Simulation summary

According to DFT (PBE), C2 Nb1 Si1 [R3m] has a unit cell volume (hexagonal axes, Z = 3) of 148.7 Å³.

At the r²SCAN+U level, rock-salt NiO shows a conventional cell volume (Z = 4) of 73.20 Å³.